* YScAs2 (P4/mmm): PBEsol unit-cell volume 87.80 Å³, number of atoms in the cell 4
* Nb₄ZnSiC₂ (P6̄m2): SevenNet-0 (machine-learned potential) unit-cell volume 116.4 Å³, number of atoms in the cell 8
* In₂S₂Te (C2): PBE unit-cell volume (20 atoms) 524.6 Å³
* Ga₅AsSb₄ (R3m): PBEsol unit-cell volume (hexagonal axes, 30 atoms) 820.7 Å³
* wurtzite MnN: AM05 unit-cell volume 38.14 Å³, number of atoms in the cell 4
* Hf2TiCN2 (P-3m1): PBE unit-cell volume (6 atoms) 67.89 Å³
* Ga2AlAsTe3 (Cm): PET-OMAD-S (machine-learned potential) unit-cell volume (Z = 2) 393.2 Å³
* Cd₂ZnHg₃S₃Se₃ (Cm): r2SCAN unit-cell volume 632.6 Å³, number of formula units Z 2